At the r2SCAN meta-GGA level, tetragonal MgCuAgAu (space group #129) shows a quadrupole coupling size (Cu) of 2.86 MHz, a highest NQR line (Cu) of 1.43 MHz, a field gradient Vzz (Ag) of 1.52 ×10²¹ V/m² and a field gradient's asymmetry (Ag) of 0.00.
At the r2SCAN meta-GGA level, monoclinic K₂CaSnO₄ (space group #10) shows a lattice constant a of 5.851 Å, a lattice constant b of 3.340 Å, a lattice constant c of 6.437 Å, a density of 4.170 g/cm³, a mean distance to the nearest neighbour of 2.292 Å and a β of the conventional cell of 107.7 °.
According to r²SCAN+rVV10 with HSE06 band edges, a ZnSiAs₂(110) (I-42d)/Mg₂Si(110) (Fm-3m) junction has a valence offset (film less substrate) of -0.38 eV and a conduction offset (film less substrate) of 0.77 eV.
According to HSE06+SOC, holes in rhombohedral Sr₃LaTa₃O₁₂ (space group #160) has a highest power factor over relaxation time (300 K) of 12 ×10¹⁰ W/(m K² s), a highest power factor over relaxation time (600 K) of 26 ×10¹⁰ W/(m K² s) and a highest power factor over relaxation time (900 K) of 32 ×10¹⁰ W/(m K² s).
According to HSE06 hybrid DFT, La2GeI2 (space group P-3m1) has a calculated layer band gap of 0.74 eV.
At the GFN1-xTB (tight binding) level, rhombohedral GeC (space group #160) shows a calculated band gap of 3.02 eV.
According to vdW-DF3-opt1, Mg3Zn2Sn (space group P4/mmm) (remark: doubtful) has a density of states within about 0.4 eV of the Fermi level of 0.337 states/eV per atom.
At the revPBE+D3 level, orthorhombic EuMnO₃ (space group #62) shows a bulk modulus of 159 GPa. When EuMnO3 (Pnma) is measured, the bulk modulus is 185 GPa (orthorhombic, 298 K, Birch-Murnaghan fit, K0' free, high-pressure synchrotron XRD).
According to HSE06 hybrid DFT, monoclinic K₂PuBr₂Cl₄ (space group #12) has a calculated band gap of 2.58 eV.
According to DFT (PBEsol), HfZr2Ru3 (space group P4/mmm) has a bulk modulus of 203 GPa.
At the r²SCAN+rVV10 with HSE06 band edges level, a substitutional Ni impurity at the Mo site in hexagonal MoS₂ (space group #194) (at the chemical potential limit most favorable to the defect) (remark: The perfect crystal gains by a distortion that a defect or a carrier set off in another calculation, so it is probably unstable at 0 K, and these numbers are for the undistorted form) shows a formation energy with Fermi level in mid gap of 3.00 eV.
According to r²SCAN with HSE06 band edges, Mg on Al's site in YAl7N8 (space group Cm) (site 2a at 0.1 0 0.67, in the growth that favours it most) (remark: further charges may be stable) has a formation energy with Fermi level in mid gap of 0.09 eV.
At the r2SCAN meta-GGA level, tetragonal LaNi₂Si₂ (space group #139) shows a resistivity at 300 K (a) of 33 μΩ cm and a resistivity at 300 K (c) of 19 μΩ cm.
At the r²SCAN shifted to the HSE06 gap level, tetragonal RbLiZnSe₂ (space group #119) shows a refractive index at long wavelengths of 2.18, an electronic permittivity of 4.74, a refractive index at 589 nm of 2.29, a birefringence at long wavelengths of 0.048, a birefringence at 589 nm of 0.061 and a Abbe number of 13.
According to r2SCAN meta-GGA, tetragonal Cu₅RuO₄ (space group #123) has a density of 6.72 g/cm³, an energy above competing phases of 274 meV/atom, a cohesive energy of 4.11 eV/atom and a states at Fermi level of 0.41 per eV per atom.
According to r2SCAN meta-GGA, hexagonal SmZnTl (space group #194) has a states at the Fermi level of 0.42 per eV per atom.
At the r²SCAN+U shifted to the HSE06 gap level, triclinic La₂MgWO₆ (space group #2) shows a refractive index at long wavelengths of 2.24, an electronic permittivity of 5.00, a refractive index at 589 nm of 2.30, a birefringence at long wavelengths of 0.048, a birefringence at 589 nm of 0.087 and an onset of direct absorption at 1 per μm of 1.85 eV.
According to r2SCAN meta-GGA, tetragonal LuScSb (space group #139) (remark: without LO-TO splitting) has a top optical phonon of 249 cm-1.
At the PBEsol+DMFT at 600 K with a fixed double counting, paramagnetic level, tetragonal MgMnGe (space group #129) shows a paramagnet's gap by DMFT of 0.0 eV, a largest instantaneous local moment along one axis by DMFT of 3.27 μB and a paramagnet's largest lasting local moment along one axis by DMFT of 2.99 μB.
According to Eliashberg theory (on r²SCAN's linear response, with PBEsol's spin-orbit correction), orthorhombic Ti₃Ru₂OsP₃ (space group #38) (spin-orbit: if heavy) has a superconducting temperature by isotropic Eliashberg theory of 17.9 K, a superconducting temperature by anisotropic Eliashberg theory in r2SCAN, with any correction for spin-orbit coupling of 17.4 K, an electron-phonon coupling λ of 1.56, a logarithmic mean energy of the phonons that couple in r2SCAN, with any correction for spin-orbit coupling of 13.3 meV, a Sommerfeld coefficient γ in r2SCAN, with any correction for spin-orbit coupling of 46.83 mJ/(mol K²) and a London penetration depth without defects in r2SCAN, with any correction for spin-orbit coupling of 124 nm.
According to r²SCAN+SOC, tetragonal Sc₈GeAs₅ (space group #82) has a density of states within about 0.4 eV of the Fermi level of 0.859 states/eV per atom.
At the r2SCAN meta-GGA level, the orthorhombic perovskite PbZrO₃ (001) surface (space group #55) (terminated by 2 O, with 2 Zr beneath, from the bulk band edges) shows a surface ionization energy of 5.28 eV.
At the DFT (PBEsol) level, tetragonal ordered Ag₃Ta₀.₅Nb₀.₅S₄ (space group #115) shows an energy of formation of -0.49 eV/atom.
At the r2SCAN meta-GGA level, triclinic Cu₂ZnSiTe₂Se₂ (space group #1) shows a calculated band gap of 0.98 eV.
According to r²SCAN+rVV10, tetragonal Li₂Be₅P₄ (space group #111) has a bulk modulus of 78 GPa.
At the r2SCAN meta-GGA level, tetragonal CsCuF₄ (space group #140) shows a density of 3.84 g/cm³.
According to r²SCAN+rVV10 shifted to the HSE06 gap, orthorhombic Rb₂PtSb₂ (space group #63) has a calculated onset above band gap of 0.08 eV, an onset of direct absorption at 10 per μm of 1.34 eV, a direct absorption at 589 nm of 36 per μm and an efficiency of an ideal solar cell 0.5 μm thick by direct absorption of 30.5 %.
According to SCAN, Mg2Sn2SbPAs2 (space group P1) (2 + 2 superlattice) has a hole mass (harmonic mean over directions) of 0.171 m_e.
At the r2SCAN meta-GGA level, hexagonal Hg₂NBr shows an energy of formation of 0.08 eV/atom. Experimentally, Hg2NBr (phase not stated) has a formation enthalpy of 15 kcal/mol.
According to r²SCAN+rVV10, orthorhombic BiSbS₃ (space group #62) has a mean on site force constant (Bi) of 101 N/m, a mean on site force constant (Sb) of 108 N/m and a mean on site force constant (S) of 93 N/m.
At the r²SCAN+rVV10 level, cubic Ti₄SnTe₈ (space group #216) shows a mean Bader charge (Ti) of 1.43 e, a mean Bader charge (Sn) of 0.73 e and a mean Bader charge (Te) of -0.80 e.
According to r²SCAN with HSE06 band edges, a Zn-on-K antisite defect in triclinic K₂Zn(H₂P₂O₇)₂·2H₂O (space group #2) (at the chemical potential limit most favorable to the defect) has a formation energy with Fermi level at valence band top (charge +1) of -1.20 eV, a formation energy with Fermi level at valence band top (charge 0) of 3.04 eV and a formation energy with Fermi level at valence band top (charge -1) of 7.83 eV.